{"compound": "BiSbTe3", "space_group": "P21/m", "system": "electrons", "method": "r²SCAN+SOC", "remark": "The undoped crystal's own electrons and holes change the coefficient by 10 μV/K or more up to 10¹⁸ per cm³ at 300 K, up to 10¹⁹ at 600 K and up to 10²⁰ at 900 K, and the second set's often at heavier doping and lower temperature too. Those values hang on the gap, and on giving electrons and holes the same relaxation time. r2SCAN usually makes a gap too narrow. HSE06 gives these bands a gap of 0.33 eV", "thermoelectric power (TEP) at 900 K with doping of 1e+18 per cubic centimetre [uV/K]": -24, "thermoelectric power (TEP) at 900 K with doping of 1e+19 per cubic centimetre [uV/K]": -41, "thermoelectric power (TEP) at 900 K with doping of 1e+20 per cubic centimetre [uV/K]": -135, "thermoelectric power (TEP) at 900 K with doping of 1e+21 per cubic centimetre [uV/K]": -60}
{"compound": "monoclinic KH4C2PO6", "space_group": "P21", "system": "valence-band holes", "method": "HSE06+SOC", "remark": "The holes are so heavy that they may hop rather than move in bands, which the calculation assumes", "thermoelectric power (TEP) at 900 K with doping of 1e+18 per cubic centimetre [uV/K]": 824, "thermoelectric power (TEP) at 900 K with doping of 1e+19 per cubic centimetre [uV/K]": 626, "thermoelectric power (TEP) at 900 K with doping of 1e+20 per cubic centimetre [uV/K]": 427, "thermoelectric power (TEP) at 900 K with doping of 1e+21 per cubic centimetre [uV/K]": 226}
{"compound": "rhombohedral NaCd4P3", "space_group": "R-3m", "system": "valence-band holes", "method": "HSE06+SOC", "thermoelectric power (TEP) at 900 K with doping of 1e+18 per cubic centimetre [uV/K]": 226, "thermoelectric power (TEP) at 900 K with doping of 1e+19 per cubic centimetre [uV/K]": 431, "thermoelectric power (TEP) at 900 K with doping of 1e+20 per cubic centimetre [uV/K]": 247, "thermoelectric power (TEP) at 900 K with doping of 1e+21 per cubic centimetre [uV/K]": 104}
{"compound": "orthorhombic Sr3Se2S", "space_group": "Immm", "system": "electron carriers", "method": "r²SCAN+SOC", "thermoelectric power (TEP) at 900 K with doping of 1e+18 per cubic centimetre [uV/K]": -635, "thermoelectric power (TEP) at 900 K with doping of 1e+19 per cubic centimetre [uV/K]": -437, "thermoelectric power (TEP) at 900 K with doping of 1e+20 per cubic centimetre [uV/K]": -244, "thermoelectric power (TEP) at 900 K with doping of 1e+21 per cubic centimetre [uV/K]": -87}
{"compound": "tetragonal Na2UF8", "space_group": "I4/mmm", "system": "electron carriers", "method": "r²SCAN+SOC", "remark": "The electrons are so heavy that they may hop rather than move in bands, which the calculation assumes", "thermoelectric power (TEP) at 900 K with doping of 1e+18 per cubic centimetre [uV/K]": -886, "thermoelectric power (TEP) at 900 K with doping of 1e+19 per cubic centimetre [uV/K]": -688, "thermoelectric power (TEP) at 900 K with doping of 1e+20 per cubic centimetre [uV/K]": -489, "thermoelectric power (TEP) at 900 K with doping of 1e+21 per cubic centimetre [uV/K]": -288}
{"compound": "orthorhombic Cu2C3N3H3I2", "space_group": "Cmc21", "system": "valence-band holes", "method": "r²SCAN+SOC", "remark": "The undoped crystal's own electrons and holes change the coefficient by 10 μV/K or more up to 10¹⁹ per cm³ at 900 K, and the second set's often at heavier doping and lower temperature too. Those values hang on the gap, and on giving electrons and holes the same relaxation time. r2SCAN usually makes a gap too narrow. HSE06 gives these bands a gap of 2.00 eV", "thermoelectric power (TEP) at 900 K with doping of 1e+18 per cubic centimetre [uV/K]": 459, "thermoelectric power (TEP) at 900 K with doping of 1e+19 per cubic centimetre [uV/K]": 554, "thermoelectric power (TEP) at 900 K with doping of 1e+20 per cubic centimetre [uV/K]": 369, "thermoelectric power (TEP) at 900 K with doping of 1e+21 per cubic centimetre [uV/K]": 176}
{"compound": "monoclinic Au3SnP7", "space_group": "P21/m", "system": "valence-band holes", "method": "r²SCAN+SOC", "remark": "The undoped crystal's own electrons and holes change the coefficient by 10 μV/K or more up to 10¹⁹ per cm³ at 300 K, up to 10²⁰ at 600 K and up to 10²⁰ at 900 K, and the second set's often at heavier doping and lower temperature too. Those values, of which some even have their sign reversed, hang on the gap, and on giving electrons and holes the same relaxation time. r2SCAN usually makes a gap too narrow. HSE06 gives these bands a gap of 0.47 eV", "thermoelectric power (TEP) at 900 K with doping of 1e+18 per cubic centimetre [uV/K]": -18, "thermoelectric power (TEP) at 900 K with doping of 1e+19 per cubic centimetre [uV/K]": 8, "thermoelectric power (TEP) at 900 K with doping of 1e+20 per cubic centimetre [uV/K]": 154, "thermoelectric power (TEP) at 900 K with doping of 1e+21 per cubic centimetre [uV/K]": 70}
{"compound": "sodalite-type Li4Be3(PO4)3Cl", "system": "electron carriers", "method": "HSE06+SOC", "thermoelectric power (TEP) at 900 K with doping of 1e+18 per cubic centimetre [uV/K]": -563, "thermoelectric power (TEP) at 900 K with doping of 1e+19 per cubic centimetre [uV/K]": -366, "thermoelectric power (TEP) at 900 K with doping of 1e+20 per cubic centimetre [uV/K]": -180}
{"compound": "rhombohedral Cd5SeS4", "space_group": "R3m", "system": "valence-band holes", "method": "r²SCAN+SOC", "thermoelectric power (TEP) at 900 K with doping of 1e+18 per cubic centimetre [uV/K]": 592, "thermoelectric power (TEP) at 900 K with doping of 1e+19 per cubic centimetre [uV/K]": 402, "thermoelectric power (TEP) at 900 K with doping of 1e+20 per cubic centimetre [uV/K]": 220, "thermoelectric power (TEP) at 900 K with doping of 1e+21 per cubic centimetre [uV/K]": 94}
{"compound": "antifluorite Ca2Sn", "system": "electron carriers", "method": "HSE06+SOC", "thermoelectric power (TEP) at 900 K with doping of 1e+18 per cubic centimetre [uV/K]": -486, "thermoelectric power (TEP) at 900 K with doping of 1e+19 per cubic centimetre [uV/K]": -418, "thermoelectric power (TEP) at 900 K with doping of 1e+20 per cubic centimetre [uV/K]": -232, "thermoelectric power (TEP) at 900 K with doping of 1e+21 per cubic centimetre [uV/K]": -87}
{"compound": "monoclinic LaMoN3", "space_group": "C2/c", "system": "valence-band holes", "method": "HSE06+SOC", "thermoelectric power (TEP) at 900 K with doping of 1e+18 per cubic centimetre [uV/K]": 833, "thermoelectric power (TEP) at 900 K with doping of 1e+19 per cubic centimetre [uV/K]": 634, "thermoelectric power (TEP) at 900 K with doping of 1e+20 per cubic centimetre [uV/K]": 436, "thermoelectric power (TEP) at 900 K with doping of 1e+21 per cubic centimetre [uV/K]": 240}
{"compound": "Ba3SrCa2W2O12", "space_group": "P1", "system": "electrons", "method": "HSE06+SOC", "thermoelectric power (TEP) at 900 K with doping of 1e+18 per cubic centimetre [uV/K]": -734, "thermoelectric power (TEP) at 900 K with doping of 1e+19 per cubic centimetre [uV/K]": -536, "thermoelectric power (TEP) at 900 K with doping of 1e+20 per cubic centimetre [uV/K]": -338, "thermoelectric power (TEP) at 900 K with doping of 1e+21 per cubic centimetre [uV/K]": -146}
{"compound": "tetragonal Zn2SeS", "space_group": "P-4m2", "system": "valence-band holes", "method": "r²SCAN+SOC", "thermoelectric power (TEP) at 900 K with doping of 1e+18 per cubic centimetre [uV/K]": 703, "thermoelectric power (TEP) at 900 K with doping of 1e+19 per cubic centimetre [uV/K]": 505, "thermoelectric power (TEP) at 900 K with doping of 1e+20 per cubic centimetre [uV/K]": 313, "thermoelectric power (TEP) at 900 K with doping of 1e+21 per cubic centimetre [uV/K]": 151}
{"compound": "tetragonal AgCd2InSe4", "space_group": "I-42m", "system": "valence-band holes", "method": "HSE06+SOC", "thermoelectric power (TEP) at 900 K with doping of 1e+18 per cubic centimetre [uV/K]": 671, "thermoelectric power (TEP) at 900 K with doping of 1e+19 per cubic centimetre [uV/K]": 478, "thermoelectric power (TEP) at 900 K with doping of 1e+20 per cubic centimetre [uV/K]": 287, "thermoelectric power (TEP) at 900 K with doping of 1e+21 per cubic centimetre [uV/K]": 131}
{"compound": "rhombohedral BaGeF6", "space_group": "R-3m", "system": "valence-band holes", "method": "r²SCAN+SOC", "thermoelectric power (TEP) at 900 K with doping of 1e+18 per cubic centimetre [uV/K]": 795, "thermoelectric power (TEP) at 900 K with doping of 1e+19 per cubic centimetre [uV/K]": 596, "thermoelectric power (TEP) at 900 K with doping of 1e+20 per cubic centimetre [uV/K]": 399, "thermoelectric power (TEP) at 900 K with doping of 1e+21 per cubic centimetre [uV/K]": 204}
{"compound": "half-Heusler ScPdSb", "system": "valence-band holes", "method": "r²SCAN+SOC", "remark": "The undoped crystal's own electrons and holes change the coefficient by 10 μV/K or more up to 10¹⁸ per cm³ at 300 K, up to 10¹⁹ at 600 K and up to 10²⁰ at 900 K, and the second set's often at heavier doping and lower temperature too. Those values hang on the gap, and on giving electrons and holes the same relaxation time. HSE06 gives these bands a gap of 0.40 eV", "thermoelectric power (TEP) at 900 K with doping of 1e+18 per cubic centimetre [uV/K]": 44, "thermoelectric power (TEP) at 900 K with doping of 1e+19 per cubic centimetre [uV/K]": 77, "thermoelectric power (TEP) at 900 K with doping of 1e+20 per cubic centimetre [uV/K]": 188, "thermoelectric power (TEP) at 900 K with doping of 1e+21 per cubic centimetre [uV/K]": 88}
{"compound": "monoclinic Cd2Zn2Te3Se", "space_group": "C2", "system": "valence-band holes", "method": "HSE06+SOC", "thermoelectric power (TEP) at 900 K with doping of 1e+18 per cubic centimetre [uV/K]": 622, "thermoelectric power (TEP) at 900 K with doping of 1e+19 per cubic centimetre [uV/K]": 425, "thermoelectric power (TEP) at 900 K with doping of 1e+20 per cubic centimetre [uV/K]": 237, "thermoelectric power (TEP) at 900 K with doping of 1e+21 per cubic centimetre [uV/K]": 93}
{"compound": "Be2Sn2As3P", "space_group": "C2", "system": "holes", "method": "HSE06+SOC", "thermoelectric power (TEP) at 900 K with doping of 1e+18 per cubic centimetre [uV/K]": 598, "thermoelectric power (TEP) at 900 K with doping of 1e+19 per cubic centimetre [uV/K]": 404, "thermoelectric power (TEP) at 900 K with doping of 1e+20 per cubic centimetre [uV/K]": 225, "thermoelectric power (TEP) at 900 K with doping of 1e+21 per cubic centimetre [uV/K]": 95}
{"compound": "monoclinic AsP3", "space_group": "Cm", "system": "valence-band holes", "method": "r²SCAN+SOC", "remark": "The undoped crystal's own electrons and holes change the coefficient by 10 μV/K or more up to 10¹⁹ per cm³ at 300 K, up to 10²⁰ at 600 K and up to 10²⁰ at 900 K, and the second set's often at heavier doping and lower temperature too. Those values, of which some even have their sign reversed, hang on the gap, and on giving electrons and holes the same relaxation time. r2SCAN usually makes a gap too narrow. HSE06 gives these bands a gap of 0.55 eV", "thermoelectric power (TEP) at 900 K with doping of 1e+18 per cubic centimetre [uV/K]": -104, "thermoelectric power (TEP) at 900 K with doping of 1e+19 per cubic centimetre [uV/K]": -85, "thermoelectric power (TEP) at 900 K with doping of 1e+20 per cubic centimetre [uV/K]": 79, "thermoelectric power (TEP) at 900 K with doping of 1e+21 per cubic centimetre [uV/K]": 72}
{"compound": "rhombohedral BaNb2O3(AsO4)2", "space_group": "R-3m", "system": "valence-band holes", "method": "r²SCAN+SOC", "thermoelectric power (TEP) at 900 K with doping of 1e+18 per cubic centimetre [uV/K]": 844, "thermoelectric power (TEP) at 900 K with doping of 1e+19 per cubic centimetre [uV/K]": 646, "thermoelectric power (TEP) at 900 K with doping of 1e+20 per cubic centimetre [uV/K]": 448, "thermoelectric power (TEP) at 900 K with doping of 1e+21 per cubic centimetre [uV/K]": 250}
{"compound": "cubic BaGe2S5", "space_group": "Fd-3m", "system": "electron carriers", "method": "r²SCAN+SOC", "thermoelectric power (TEP) at 900 K with doping of 1e+18 per cubic centimetre [uV/K]": -718, "thermoelectric power (TEP) at 900 K with doping of 1e+19 per cubic centimetre [uV/K]": -520, "thermoelectric power (TEP) at 900 K with doping of 1e+20 per cubic centimetre [uV/K]": -322, "thermoelectric power (TEP) at 900 K with doping of 1e+21 per cubic centimetre [uV/K]": -132}
{"compound": "monoclinic C6H4BrCu2N5", "space_group": "Cc", "system": "electron carriers", "method": "r²SCAN+SOC", "remark": "The undoped crystal's own electrons and holes change the coefficient by 10 μV/K or more up to 10¹⁸ per cm³ at 900 K, and the second set's often at heavier doping and lower temperature too. Those values hang on the gap, and on giving electrons and holes the same relaxation time. r2SCAN usually makes a gap too narrow; The electrons are so heavy that they may hop rather than move in bands, which the calculation assumes", "thermoelectric power (TEP) at 900 K with doping of 1e+18 per cubic centimetre [uV/K]": -611, "thermoelectric power (TEP) at 900 K with doping of 1e+19 per cubic centimetre [uV/K]": -585, "thermoelectric power (TEP) at 900 K with doping of 1e+20 per cubic centimetre [uV/K]": -389, "thermoelectric power (TEP) at 900 K with doping of 1e+21 per cubic centimetre [uV/K]": -185}
{"compound": "monoclinic SrCaLaBiO6", "space_group": "Pc", "system": "electron carriers", "method": "HSE06+SOC", "thermoelectric power (TEP) at 900 K with doping of 1e+18 per cubic centimetre [uV/K]": -670, "thermoelectric power (TEP) at 900 K with doping of 1e+19 per cubic centimetre [uV/K]": -473, "thermoelectric power (TEP) at 900 K with doping of 1e+20 per cubic centimetre [uV/K]": -283, "thermoelectric power (TEP) at 900 K with doping of 1e+21 per cubic centimetre [uV/K]": -129}
{"compound": "monoclinic AgInW2O8", "space_group": "P2/c", "system": "valence-band holes", "method": "r²SCAN+SOC", "remark": "The holes are so heavy that they may hop rather than move in bands, which the calculation assumes", "thermoelectric power (TEP) at 900 K with doping of 1e+18 per cubic centimetre [uV/K]": 864, "thermoelectric power (TEP) at 900 K with doping of 1e+19 per cubic centimetre [uV/K]": 666, "thermoelectric power (TEP) at 900 K with doping of 1e+20 per cubic centimetre [uV/K]": 467, "thermoelectric power (TEP) at 900 K with doping of 1e+21 per cubic centimetre [uV/K]": 268}
{"compound": "kieserite-type MgSeO4·H2O", "system": "valence-band holes", "method": "r²SCAN+SOC", "thermoelectric power (TEP) at 900 K with doping of 1e+18 per cubic centimetre [uV/K]": 830, "thermoelectric power (TEP) at 900 K with doping of 1e+19 per cubic centimetre [uV/K]": 632, "thermoelectric power (TEP) at 900 K with doping of 1e+20 per cubic centimetre [uV/K]": 434, "thermoelectric power (TEP) at 900 K with doping of 1e+21 per cubic centimetre [uV/K]": 241}
{"compound": "monoclinic Sn3TeSeS", "space_group": "P21/m", "system": "valence-band holes", "method": "r²SCAN+SOC", "remark": "The undoped crystal's own electrons and holes change the coefficient by 10 μV/K or more up to 10¹⁹ per cm³ at 600 K and up to 10¹⁹ at 900 K, and the second set's often at heavier doping and lower temperature too. Those values, of which some even have their sign reversed, hang on the gap, and on giving electrons and holes the same relaxation time. r2SCAN usually makes a gap too narrow. HSE06 gives these bands a gap of 0.54 eV", "thermoelectric power (TEP) at 900 K with doping of 1e+18 per cubic centimetre [uV/K]": -105, "thermoelectric power (TEP) at 900 K with doping of 1e+19 per cubic centimetre [uV/K]": 106, "thermoelectric power (TEP) at 900 K with doping of 1e+20 per cubic centimetre [uV/K]": 236, "thermoelectric power (TEP) at 900 K with doping of 1e+21 per cubic centimetre [uV/K]": 92}
{"compound": "monoclinic NbO2", "space_group": "P2/c", "system": "valence-band holes", "method": "r²SCAN+SOC", "remark": "The undoped crystal's own electrons and holes change the coefficient by 10 μV/K or more up to 10²¹ per cm³ at 300 K, up to 10²¹ at 600 K and up to 10²¹ at 900 K, and the second set's often at heavier doping and lower temperature too. Those values, of which some even have their sign reversed, hang on the overlap, and on giving electrons and holes the same relaxation time. r2SCAN can close a real gap", "thermoelectric power (TEP) at 900 K with doping of 1e+18 per cubic centimetre [uV/K]": -5, "thermoelectric power (TEP) at 900 K with doping of 1e+19 per cubic centimetre [uV/K]": -5, "thermoelectric power (TEP) at 900 K with doping of 1e+20 per cubic centimetre [uV/K]": -4, "thermoelectric power (TEP) at 900 K with doping of 1e+21 per cubic centimetre [uV/K]": 10}
{"compound": "cubic Sn3As4", "space_group": "P-43m", "system": "valence-band holes", "method": "r²SCAN+SOC", "remark": "The undoped crystal's own electrons and holes change the coefficient by 10 μV/K or more up to 10¹⁹ per cm³ at 900 K, and the second set's often at heavier doping and lower temperature too. Those values hang on the gap, and on giving electrons and holes the same relaxation time. r2SCAN usually makes a gap too narrow. HSE06 gives these bands a gap of 1.09 eV", "thermoelectric power (TEP) at 900 K with doping of 1e+18 per cubic centimetre [uV/K]": 138, "thermoelectric power (TEP) at 900 K with doping of 1e+19 per cubic centimetre [uV/K]": 532, "thermoelectric power (TEP) at 900 K with doping of 1e+20 per cubic centimetre [uV/K]": 357, "thermoelectric power (TEP) at 900 K with doping of 1e+21 per cubic centimetre [uV/K]": 167}
{"compound": "tetragonal MgGeP2", "space_group": "P-4m2", "system": "valence-band holes", "method": "HSE06+SOC", "thermoelectric power (TEP) at 900 K with doping of 1e+18 per cubic centimetre [uV/K]": 567, "thermoelectric power (TEP) at 900 K with doping of 1e+19 per cubic centimetre [uV/K]": 570, "thermoelectric power (TEP) at 900 K with doping of 1e+20 per cubic centimetre [uV/K]": 375, "thermoelectric power (TEP) at 900 K with doping of 1e+21 per cubic centimetre [uV/K]": 184}
{"compound": "calcium-ferrite-type CaGa2O4", "system": "valence-band holes", "method": "HSE06+SOC", "thermoelectric power (TEP) at 900 K with doping of 1e+18 per cubic centimetre [uV/K]": 868, "thermoelectric power (TEP) at 900 K with doping of 1e+19 per cubic centimetre [uV/K]": 670, "thermoelectric power (TEP) at 900 K with doping of 1e+20 per cubic centimetre [uV/K]": 472, "thermoelectric power (TEP) at 900 K with doping of 1e+21 per cubic centimetre [uV/K]": 276}
{"compound": "monoclinic BaSb2B4O12", "space_group": "C2/c", "system": "valence-band holes", "method": "r²SCAN+SOC", "remark": "The holes are so heavy that they may hop rather than move in bands, which the calculation assumes", "thermoelectric power (TEP) at 900 K with doping of 1e+18 per cubic centimetre [uV/K]": 799, "thermoelectric power (TEP) at 900 K with doping of 1e+19 per cubic centimetre [uV/K]": 601, "thermoelectric power (TEP) at 900 K with doping of 1e+20 per cubic centimetre [uV/K]": 403, "thermoelectric power (TEP) at 900 K with doping of 1e+21 per cubic centimetre [uV/K]": 204}
{"compound": "orthorhombic NaClO4", "space_group": "Cmcm", "system": "electron carriers", "method": "HSE06+SOC", "thermoelectric power (TEP) at 900 K with doping of 1e+18 per cubic centimetre [uV/K]": -566, "thermoelectric power (TEP) at 900 K with doping of 1e+19 per cubic centimetre [uV/K]": -369, "thermoelectric power (TEP) at 900 K with doping of 1e+20 per cubic centimetre [uV/K]": -182}